Crystal	Symmetry	Functional	Remark	Result
xenotime YPO4	I41/amd	GGA-PBE	-	unit cell volume (24 atoms) 293.8 Å³
gold indium sulfide AuInS$_2$	Pmn2$_1$	r²SCAN	-	unit cell volume 202.7 Å³; number of formula units Z 2
Sn2GeSi5	Cmm2	GGA-PBE	-	unit cell volume 390.5 Å³; number of formula units Z 2
In3AlNSb3	Amm2	GGA-PBEsol	-	unit cell volume (Z = 2) 441.8 Å³
Sc$_2$InGaY$_2$N$_6$	C2	PET-MAD-S 1.6+D3(BJ) (machine-learned potential)	-	unit cell volume (48 atoms) 592.4 Å³
lithium uranium oxide Li$_3$UO$_4$	I4/mmm	GGA-PBEsol	-	unit cell volume (Z = 2) 164.9 Å³
CaTeO$_3$	P2$_1$	r²SCAN	-	unit cell volume 515.4 Å³; number of formula units Z 6; volume per atom 17.18 Å³
Ba$_4$TiBi$_4$ intermetallic	P-43n	r2SCAN+rVV10	-	unit cell volume (Z = 8) 3017 Å³
CaMg$_4$Zn$_2$ intermetallic	Cmmm	r²SCAN	-	unit cell volume 313.2 Å³; number of atoms in the cell 14
V$_5$RhAl$_2$ intermetallic	P-4m2	r2SCAN+SOC	-	unit cell volume (Z = 1) 108.0 Å³; volume per atom 13.50 Å³
NiAu$_2$CuSn$_4$ intermetallic	C2/m	HISS	-	unit cell volume 317.3 Å³; number of formula units Z 2
Co$_3$Ir$_5$ intermetallic	C2/c	r²SCAN	-	unit cell volume (Z = 4) 420.5 Å³
silver arsenide Ag$_3$As$_2$	P4/mmm	r2SCAN+rVV10	-	unit cell volume (Z = 1) 91.40 Å³; volume per atom 18.28 Å³
rubidium gallium antimonide Rb$_2$GaSb$_2$	Pnma	r2SCAN+rVV10	-	unit cell volume (Z = 8) 1524 Å³; volume per atom 38.09 Å³
Hf$_4$Zr$_4$Ir$_4$Co$_3$Ni	P-43m	SevenNet-l3i5 (machine-learned potential)	not the ground state	unit cell volume (16 atoms) 274.6 Å³
HgZn$_4$S$_3$Se$_2$	Cm	PET-MAD-S 1.6 (machine-learned potential)	-	unit cell volume 440.1 Å³; number of atoms in the cell 20
vacancy-ordered double perovskite Rb$_2$PdBr$_6$	Fm-3m	optB86b-vdW	-	unit cell volume (36 atoms) 1103 Å³
Nb5Sb4	I4/m	r²SCAN	-	unit cell volume 386.3 Å³; number of atoms in the cell 18; volume per atom 21.46 Å³
tantalum nickel germanide TaNiGe	Pnma	r²SCAN	-	unit cell volume 167.6 Å³; number of atoms in the cell 12; volume per atom 13.97 Å³
HgZnSeTe	R3m	Stillinger-Weber (force field)	-	unit cell volume (hexagonal axes) 338.7 Å³; number of atoms in the cell 12
cobalt rhodium silicide Co$_3$RhSi$_2$	R-3m	r²SCAN	-	unit cell volume (hexagonal axes, Z = 15) 1038 Å³
perovskite KCoF3	Pm-3m	GGA-PBE	-	unit cell volume (5 atoms) 68.88 Å³; volume per atom 13.78 Å³
Au$_3$Al intermetallic	P4/mmm	optPBE-vdW	-	unit cell volume 70.20 Å³; number of atoms in the cell 4
ZrPtCuAl intermetallic	F-43m	EAM (force field)	-	unit cell volume 268.2 Å³; number of formula units Z 4
KScPb intermetallic	F-43m	r²SCAN	-	unit cell volume 426.5 Å³; number of formula units Z 4; volume per atom 35.54 Å³
Hf2TiO5	Cmcm	r2SCAN+U	-	unit cell volume (32 atoms) 439.4 Å³; volume per atom 13.73 Å³
VW2MoSi8	Cmmm	PET-OMat-S (machine-learned potential)	-	unit cell volume (24 atoms) 322.9 Å³
TaIrGe	Pnma	PET-OMat-S (machine-learned potential)	-	unit cell volume (Z = 4) 189.3 Å³; volume per atom 15.78 Å³
Sr$_2$PdAl$_7$ intermetallic	P-4m2	r²SCAN	-	unit cell volume 214.7 Å³; number of formula units Z 1; volume per atom 21.47 Å³
magnesium aluminum gallium oxide Mg$_2$AlGa$_3$O$_8$	R-3m	GGA-PBEsol	-	unit cell volume (hexagonal axes) 428.7 Å³; number of formula units Z 3
PtAgCuAl intermetallic	P4$_2$/mmc	r²SCAN	-	unit cell volume 115.1 Å³; number of atoms in the cell 8
LiCuSb	P63mc	SevenNet-0 (machine-learned potential)	doubtful: it relaxed to a cell whose proportions differ from the given one's by over 8%	unit cell volume (6 atoms) 110.5 Å³